| compound | symmetry | functional | result |
|---|---|---|---|
| CaAlAsO | No. 186 | r²SCAN | conventional cell volume 148.3 Å³; number of formula units Z 2 |
| Cu₂Co₃Ni₃ | No. 99 | PBEsol | conventional cell volume (Z = 1) 84.98 Å³ |